Computed values

| Compound | Symmetry | Functional | Result |
|---|---|---|---|
| Eu(NH3)2Cl2 | C2/m | r²SCAN+rVV10 | mean Bader charge (Eu) 1.60 e; mean Bader charge (N) -1.22 e; mean Bader charge (H) 0.41 e; mean Bader charge (Cl) -0.80 e |
| Ba2Cd2O2TeSe | P3m1 | r²SCAN+rVV10 | electron mass (in the ab plane) 0.20 m_e; electron mass (along c) 0.55 m_e |